r2SCAN meta-GGA predicts that CaRh2GaGe (I4mm) (remark: metallic, and in good metals electrons carry most of the heat) has a κe (Wiedemann–Franz, 300 K) of 43 W/(m K), a bulk-to-shear modulus ratio of 2.11, a speed of longitudinal sound waves of 4.92 km/s, a shear-wave speed cs of 2.65 km/s, a mean acoustic wave velocity of 2.96 km/s, a Debye temp. of 336 K and a minimum lattice thermal conductivity κ_min of 0.83 W/(m K). r2SCAN meta-GGA predicts that WZn7 (Fm-3m) (remark: metallic, and in good metals electrons carry most of the heat) has a κe (Wiedemann–Franz, 300 K) of 55 W/(m K), a bulk-to-shear modulus ratio of 2.17, a speed of longitudinal sound waves of 4.64 km/s, a shear-wave speed cs of 2.48 km/s, a mean acoustic wave velocity of 2.77 km/s, a Debye temp. of 339 K and a minimum lattice thermal conductivity κ_min of 0.91 W/(m K). r2SCAN+rVV10 predicts that SrZnBi₂ (No. 139) (remark: metallic, and in good metals electrons carry most of the heat) has an electronic contribution to the thermal conductivity (WF law, PBEsol with SOC, 300 K) of 5.5 W/(m K), a bulk-to-shear modulus ratio of 1.73, a speed of longitudinal sound waves of 2.94 km/s, a shear-wave speed cs of 1.68 km/s, a mean acoustic wave velocity of 1.87 km/s, a Debye temp. of 180 K and a minimum lattice thermal conductivity κ_min of 0.37 W/(m K). r2SCAN meta-GGA gives Cu2ZrGa (Fm-3m) (remark: metallic, and in good metals electrons carry most of the heat) a κe at room temperature (Wiedemann–Franz, PBEsol) of 33 W/(m K), a bulk-to-shear modulus ratio of 3.21, a speed of longitudinal sound waves of 4.98 km/s, a shear-wave speed cs of 2.34 km/s, a mean acoustic wave velocity of 2.63 km/s, a Debye temp. of 319 K and a minimum lattice thermal conductivity κ_min of 0.89 W/(m K). r2SCAN meta-GGA gives LaMg₂Si₂ (No. 139) (remark: metallic, and in good metals electrons carry most of the heat) a κe (Wiedemann–Franz, 300 K) of 33 W/(m K), a bulk-to-shear modulus ratio of 1.48, a speed of longitudinal sound waves of 5.93 km/s, a shear-wave speed cs of 3.54 km/s, a mean acoustic wave velocity of 3.92 km/s, a Debye temp. of 419 K and a minimum lattice thermal conductivity κ_min of 0.93 W/(m K). r2SCAN meta-GGA gives TaRu₃ (No. 187) (remark: metallic, and in good metals electrons carry most of the heat) a κe (Wiedemann–Franz, 300 K) of 32 W/(m K), a bulk-to-shear modulus ratio of 4.69, a speed of longitudinal sound waves of 5.15 km/s, a shear-wave speed cs of 2.10 km/s, a mean acoustic wave velocity of 2.38 km/s, a Debye temp. of 289 K and a minimum lattice thermal conductivity κ_min of 0.87 W/(m K). r2SCAN meta-GGA gives TaGe₂ (No. 180) (300 K) (remark: metallic, and in good metals electrons carry most of the heat; the lattice part leaves out scattering by electrons, so may be too high) a κe (Wiedemann–Franz, 300 K) of 17 W/(m K), a phononic part of the thermal conductivity of 8.7 W/(m K), a lattice thermal conductivity without isotope scattering of 9.2 W/(m K), a lattice thermal conductivity at a grain size of 100 nm of 5.4 W/(m K), a thermal diffusivity due to phonons of 3.6 mm²/s, a volumetric heat capacity at constant volume of 2.44 MJ/(m³ K) and a heat-capacity-weighted anharmonic linewidth (% of frequency) of 0.48. Measurements on it find a thermal conductivity of 0.35 W/(cm K) (CrSi2 type, 298 K). r2SCAN meta-GGA predicts that HfTiCN (No. 160) (remark: metallic, and in good metals electrons carry most of the heat) has a κe (Wiedemann–Franz, 300 K) of 50 W/(m K), a bulk-to-shear modulus ratio of 1.35, a speed of longitudinal sound waves of 7.41 km/s, a shear-wave speed cs of 4.52 km/s, a mean acoustic wave velocity of 4.99 km/s, a Debye temp. of 669 K and a minimum lattice thermal conductivity κ_min of 1.9 W/(m K). r2SCAN meta-GGA gives tau-MnAl (300 K) (remark: metallic, and in good metals electrons carry most of the heat; the lattice part leaves out scattering by electrons, so may be too high) a κe at room temperature (Wiedemann–Franz, PBEsol) of 52 W/(m K), a κL,a of 28 W/(m K), a κ_lat (b axis) of 28 W/(m K) and a lattice thermal conductivity along the c axis of 26 W/(m K). r2SCAN meta-GGA predicts that HfGeTe (No. 129) (remark: metallic, and in good metals electrons carry most of the heat) has a κe (Wiedemann–Franz, 300 K) of 45 W/(m K), a bulk-to-shear modulus ratio of 1.21, a speed of longitudinal sound waves of 3.09 km/s, a shear-wave speed cs of 1.94 km/s, a mean acoustic wave velocity of 2.13 km/s, a Debye temp. of 221 K and a minimum lattice thermal conductivity κ_min of 0.47 W/(m K). r2SCAN meta-GGA gives TiNbPd₄ (No. 47) (remark: metallic, and in good metals electrons carry most of the heat) a κe (Wiedemann–Franz, 300 K) of 33 W/(m K), a bulk-to-shear modulus ratio of 3.31, a speed of longitudinal sound waves of 5.14 km/s, a shear-wave speed cs of 2.39 km/s, a mean acoustic wave velocity of 2.69 km/s, a Debye temp. of 322 K and a minimum lattice thermal conductivity κ_min of 0.89 W/(m K). r2SCAN meta-GGA predicts that Pd7Sn (Fm-3m) (remark: metallic, and in good metals electrons carry most of the heat) has a κe (Wiedemann–Franz, 300 K) of 34 W/(m K), a bulk-to-shear modulus ratio of 4.04, a speed of longitudinal sound waves of 4.49 km/s, a shear-wave speed cs of 1.94 km/s, a mean acoustic wave velocity of 2.19 km/s, a Debye temp. of 262 K and a minimum lattice thermal conductivity κ_min of 0.75 W/(m K).